Computed values

## Y₂FeZn in P4/mmm
r2SCAN results
ΔH_f: -0.07 eV atom⁻¹